{"formula": "orthorhombic PtPdSeBr₂", "sg": "Imm2", "xc": "r2SCAN+rVV10", "net magnetization [Bohr magnetons per atom]": 0.0}
{"formula": "cubic CdRuYH₆", "sg": "F4̄3m", "xc": "r²SCAN", "net magnetization [Bohr magnetons per atom]": 0.0}
{"formula": "monoclinic GaLa₂Ca₂Br₅", "sg": "C2/m", "xc": "rev-vdW-DF2", "net magnetization [Bohr magnetons per atom]": 0.0}
{"formula": "orthorhombic SnLuBaS", "sg": "Cmcm", "xc": "r²SCAN", "net magnetization [Bohr magnetons per atom]": 0.0}